Calculated properties

## tetragonal MgNi2Ga [No. 131]
DFT-LDA results
remark: doubtful: it includes the strain energy of another functional's geometry
energy relative to the Fm-3m order: 9.028 meV/atom